Computed values

crystal & space group & functional & result \\
\hline
CaCu3Al2 & P6/mmm & r2SCAN & formation energy relative to the convex hull 24 meV per atom; cohesive energy per atom 3.78 eV per atom; density of states at the Fermi level 0.35 per eV per atom; γ_bare 4.92 mJ/(mol K²); theoretical density 4.91 g/cc \\
CrCo2Ni & P4/mmm & r2SCAN & formation energy relative to the convex hull 131 meV per atom; cohesive energy per atom 4.28 eV per atom; density of states at the Fermi level 0.67 per eV per atom; γ_bare 6.32 mJ/(mol K²); theoretical density 8.54 g/cc \\
Mn3S4 & P-1 & r2SCAN & formation energy relative to the convex hull 76 meV per atom; cohesive energy per atom 3.97 eV per atom; density of states at the Fermi level 0.10 per eV per atom; γ_bare 1.68 mJ/(mol K²); theoretical density 3.41 g/cc \\
Sr2Pt3Zn4 & Cmce & r2SCAN & formation energy relative to the convex hull 69 meV per atom; cohesive energy per atom 3.60 eV per atom; density of states at the Fermi level 0.35 per eV per atom; γ_bare 7.47 mJ/(mol K²); theoretical density 9.85 g/cc; energy of formation including the spin-orbit interaction -0.627 eV per atom \\
NbWFe4 & F-43m & r2SCAN & formation energy relative to the convex hull 81 meV per atom; cohesive energy per atom 5.46 eV per atom; density of states at the Fermi level 0.59 per eV per atom; γ_bare 8.34 mJ/(mol K²); theoretical density 10.45 g/cc; energy of formation including the spin-orbit interaction 0.058 eV per atom \\
Ti5AlGe3 & P6_3/mcm & r2SCAN & formation energy relative to the convex hull 85 meV per atom; cohesive energy per atom 4.91 eV per atom; density of states at the Fermi level 0.66 per eV per atom; γ_bare 14.04 mJ/(mol K²); theoretical density 5.71 g/cc \\
SrIrCuZn & R3m & r2SCAN & formation energy relative to the convex hull 32 meV per atom; cohesive energy per atom 3.82 eV per atom; density of states at the Fermi level 0.41 per eV per atom; γ_bare 3.84 mJ/(mol K²); theoretical density 8.00 g/cc; energy of formation including the spin-orbit interaction -0.239 eV per atom \\
Ti2Te3Se & Pm & r²SCAN+rVV10 & formation energy relative to the convex hull 6 meV per atom; cohesive energy per atom 4.29 eV per atom; density of states at the Fermi level 0.34 per eV per atom; γ_bare 4.80 mJ/(mol K²); theoretical density 5.88 g/cc; energy of formation including the spin-orbit interaction -0.945 eV per atom \\
AgIn2 & Fm-3m & r2SCAN & formation energy relative to the convex hull 0.0 meV per atom; cohesive energy per atom 2.62 eV per atom; density of states at the Fermi level 0.34 per eV per atom; γ_bare 2.43 mJ/(mol K²); theoretical density 7.74 g/cc \\
MgHfPt & Pnma & r2SCAN & formation energy relative to the convex hull 0.0 meV per atom; cohesive energy per atom 5.44 eV per atom; density of states at the Fermi level 0.44 per eV per atom; γ_bare 3.12 mJ/(mol K²); theoretical density 11.71 g/cc; energy of formation including the spin-orbit interaction -0.853 eV per atom \\
Y2ScZn & Imm2 & r2SCAN & formation energy relative to the convex hull 46 meV per atom; cohesive energy per atom 3.60 eV per atom; density of states at the Fermi level 0.95 per eV per atom; γ_bare 8.96 mJ/(mol K²); theoretical density 4.65 g/cc \\
NiPd5Se & P4/mmm & r2SCAN & formation energy relative to the convex hull 39 meV per atom; cohesive energy per atom 4.05 eV per atom; density of states at the Fermi level 0.42 per eV per atom; γ_bare 6.93 mJ/(mol K²); theoretical density 10.21 g/cc \\